First-principles data

| Compound | Space group | Functional | Result |
|---|---|---|---|
| LaGdCuO4 | Cmcm | MACE-MPA-0 (machine-learned potential) | volume of the conventional unit cell (Z = 4) 387.1 Å³ |
| Ba2Sr2Nb2O9 | C2/c, no. 15 | r²SCANh | volume of the conventional unit cell 901.2 Å³; number of atoms in the cell 60 |
| Zr3PtRh2Zn3 | P-62m | DFT (r2SCAN) | volume of the conventional unit cell 152.7 Å³; number of formula units Z 1 |
| Mg2ScTaO6 | R3 | DFT (r2SCAN) | volume of the conventional unit cell (hexagonal axes, 30 atoms) 328.2 Å³; volume per atom 10.94 Å³ |
| O3-NaScO2 | - | DFT-LDA | volume of the conventional unit cell (hexagonal axes) 134.0 Å³; number of formula units Z 3; volume per atom 11.16 Å³ |
| Cd2SSe | P3m1 | DFT (r2SCAN) | volume of the conventional unit cell 108.6 Å³; number of formula units Z 1; volume per atom 27.16 Å³ |
| nitratine (NaNO3) | R-3c | DFT-LDA | volume of the conventional unit cell (hexagonal axes) 341.2 Å³; number of atoms in the cell 30 |
| PbSnZnSe3 | I4mm, no. 107 | MS-PBEl | volume of the conventional unit cell 315.9 Å³; number of formula units Z 2; volume per atom 26.32 Å³ |
| columbite-type SnO2 | - | hybrid DFT (HSE06) | volume of the conventional unit cell (12 atoms) 141.5 Å³; volume per atom 11.79 Å³ |
| Ba3ScTe5 | P63/mcm | r²SCAN+rVV10 | volume of the conventional unit cell 616.0 Å³; number of formula units Z 2 |
| Na4GeSe4 | P-421c, no. 114 | DFT (PBE) | volume of the conventional unit cell 484.7 Å³; number of atoms in the cell 18; volume per atom 26.93 Å³ |
| YbAgGe | P-62m, no. 189 | DFT (r2SCAN) | volume of the conventional unit cell 185.5 Å³; number of formula units Z 3 |
| Cd3BeS3Te | R3m, no. 160 | hybrid DFT (HSE06) | volume of the conventional unit cell (hexagonal axes, 24 atoms) 584.1 Å³ |
| CaZn2As2 | P-3m1, no. 164 | DFT (r2SCAN) | volume of the conventional unit cell 104.0 Å³; number of formula units Z 1 |
| YAl2Si2 | P-3m1, no. 164 | r²SCAN+rVV10 | volume of the conventional unit cell (5 atoms) 99.50 Å³ |
| ScAlO3 | R32, no. 155 | revPBE | volume of the conventional unit cell (hexagonal axes, Z = 6) 313.9 Å³; volume per atom 10.46 Å³ |
| Ti2Rh2Zn | Immm, no. 71 | DFT (r2SCAN) | volume of the conventional unit cell 154.2 Å³; number of formula units Z 2; volume per atom 15.42 Å³ |
| MgZr2Al | P4/mmm, no. 123 | DFT (PBEsol) | volume of the conventional unit cell (Z = 1) 81.30 Å³ |
| ScInS3 | Cmc21, no. 36 | vdW-DF-cx | volume of the conventional unit cell 458.6 Å³; number of formula units Z 4; volume per atom 22.93 Å³ |
| Hf3Nb3C2N4 | Cm, no. 8 | DFT (r2SCAN) | volume of the conventional unit cell (24 atoms) 272.7 Å³ |
| Na3BO3 | P21/c, no. 14 | DFT (r2SCAN) | volume of the conventional unit cell 333.8 Å³; number of formula units Z 4 |
| Y2Ni4GeSi3 | P-4m2, no. 115 | DFT (r2SCAN) | volume of the conventional unit cell (10 atoms) 149.3 Å³; volume per atom 14.93 Å³ |
| delafossite KCeS2 | - | DFT (r2SCAN) | volume of the conventional unit cell (hexagonal axes) 341.6 Å³; number of formula units Z 3; volume per atom 28.47 Å³ |
| AlIn | Amm2, no. 38 | DFT (PBEsol) | volume of the conventional unit cell (4 atoms) 85.35 Å³ |